- NaInO₂ (sodium indate) (space group R3̄m): DFT-r2SCAN cell volume per atom 12.4 Å3/atom